Simulation summary

Q: What does DFT (r2SCAN) give for Sc2Ni9In [R-3m]?
A: The cell volume (hexagonal axes) is 465.5 Å³ and the number of formula units Z is 3.

Q: What does r2SCANh give for In4Se5S [C2/m]?
A: The cell volume is 510.2 Å³ and the number of formula units Z is 2.

Task: estimate the DFT (r2SCAN) result for Nb6MnRh [Pm-3].
Answer: cell volume 136.8 Å³, number of atoms in the cell 8 and volume per atom 17.10 Å³

Task: estimate the optB86b-vdW result for lutetium tribromide [R-3].
Answer: cell volume (hexagonal axes, 24 atoms) 781.0 Å³ and volume per atom 32.54 Å³

Task: estimate the PET-MAD-S 1.6 (machine-learned potential) result for BaHg2P2 [P-3m1].
Answer: cell volume (5 atoms) 129.7 Å³

Task: estimate the DFT-PBEsol result for Ti2YN [P63/mmc].
Answer: cell volume 127.9 Å³ and number of formula units Z 2

Task: estimate the PET-OMat-S (machine-learned potential) result for HfMoN2O2 [C2/m].
Answer: cell volume 338.5 Å³, number of formula units Z 4 and volume per atom 14.10 Å³

Task: estimate the DFT (r2SCAN) result for Y2AsS [R-3m].
Answer: cell volume (hexagonal axes, 12 atoms) 275.2 Å³ and volume per atom 22.93 Å³